First-principles data

According to r²SCAN, Mg$_{14}$ZnIn (space group P4/mmm) has a temperature coefficient of resistance (TCR) at room temperature of 0.36 % per K, an electrical resistivity at 77 K of 1.0 μΩ cm, a resistivity of a 8 nm nanowire along the most favorable of the three axes at room temperature of 19 μΩ cm, a current-weighted average electron MFP ⟨ℓ⟩ at room temperature of 17 nm, a τ$_{Drude}$ (300 K) of 15 fs and a κ$_{el}$ at room temperature from the Wiedemann–Franz relation of 120 W/(m K).